According to r²SCAN, the ordered OsGe0.25Si0.75 (10-14) surface [R3] (remark: may be polar) has an E_surf of 2.28 J m⁻².